DFT results

non-crystalline 80TiO<sub>2</sub>–20ZrO<sub>2</sub> (mol%) by r2SCAN+rVV10 (remark: a learned potential made the glass) => density 4.29 g/cm³
amorphous Hf60Al20Zr20 oxide by r2SCAN+rVV10 (remark: a learned potential made the glass) => density 7.820 g/cm³, Young's modulus 154.735 GPa, mean coordination of the cations 6.187, mean bond length 2.072 Å, formation energy -3.626 eV/atom
Rh2CuZn3 (Cmmm) by r²SCAN => density 9.863 g/cm³, mean distance to the nearest neighbour 2.542 Å, lattice constant a 4.092 Å, lattice constant b 12.32 Å, lattice constant c 3.108 Å, mean distance from the Cu site to its 14 nearest neighbours 2.733 Å
orthorhombic samarium scandate (Pnma) by PBE0 => density 6.39 g/cm³, energy above competing phases -10 meV/atom
a-Co<sub>75</sub>B<sub>19</sub>C<sub>6</sub> by r²SCAN (remark: a learned potential made the glass) => density 8.22 g/cm³
CdGePb<sub>2</sub>Te<sub>4</sub> (Cmmm, no. 65) by r²SCAN => density 7.340 g/cm³, mean distance to the nearest neighbour 3.142 Å, lattice constant a 8.898 Å, lattice constant b 12.61 Å, lattice constant c 4.477 Å, mean distance from the Cd site to its 6 nearest neighbours 3.176 Å
non-crystalline 57.1ZnO–16.1In<sub>2</sub>O<sub>3</sub>–18.6ZrO<sub>2</sub>–8.1Ga<sub>2</sub>O<sub>3</sub> (mol%) by r2SCAN+rVV10 (remark: a learned potential made the glass) => density 5.88 g/cm³
Be<sub>4</sub>NiO<sub>5</sub> (Pmn2<sub>1</sub>, no. 31) by r²SCAN => density 3.94 g/cm³, energy above competing phases 44 meV/atom, cohesive energy 5.98 eV/atom
Bi<sub>3</sub>O<sub>7</sub>Tc (P2<sub>1</sub>, no. 4) by r²SCAN => density 8.78 g/cm³, cohesive energy 4.38 eV/atom, states at Fermi level 0.21 per eV per atom
La<sub>2</sub>NiP (Cmcm, no. 63) by r2SCAN+rVV10 => density 5.86 g/cm³, energy above competing phases 45 meV/atom, cohesive energy 5.22 eV/atom, states at Fermi level 0.56 per eV per atom
BaF<sub>7</sub>LaMn (P-1, no. 2) by r2SCAN+U => density 4.88 g/cm³, energy above competing phases 54 meV/atom
non-crystalline 64.9TiO<sub>2</sub>–21.6La<sub>2</sub>O<sub>3</sub>–13.5Nb<sub>2</sub>O<sub>5</sub> (mol%) by r2SCAN+rVV10 (remark: a learned potential made the glass) => density 4.968 g/cm³, Young's modulus 93.268 GPa, mean coordination of the cations 6.213, mean bond length 2.170 Å, formation energy -3.397 eV/atom
FeIrGa (C2/m) by r2SCAN+rVV10 => density 13.16 g/cm³, energy above competing phases 60 meV/atom, cohesive energy 5.48 eV/atom, states at Fermi level 0.47 per eV per atom
SrOsSi (P4/nmm) by optB86b-vdW => density 7.49 g/cm³, energy above competing phases 19 meV/atom, states at Fermi level 0.49 per eV per atom
non-crystalline 59SiO<sub>2</sub>–20.5Al<sub>2</sub>O<sub>3</sub>–20.5CaO (mol%) by r2SCAN+rVV10 (remark: a learned potential made the glass) => density 2.63 g/cm³
a-W<sub>40</sub>Mo<sub>31</sub>Al<sub>29</sub> by r²SCAN (remark: a learned potential made the glass) => density 11.624 g/cm³, mean coordination 12.507, mean bond length 2.838 Å, formation energy 0.178 eV/atom